{"compound": "InNb", "space_group": "P2₁/m, no. 11", "method": "MACE-MPA-0 (machine-learned potential)", "volume of the conventional unit cell [Å³]": 78.40, "number of atoms in the cell": 4}
{"compound": "GeSb₂SnTe₅", "space_group": "R3m, no. 160", "method": "LDA", "volume of the conventional unit cell (hexagonal axes) [Å³]": 812.6, "number of atoms in the cell": 27}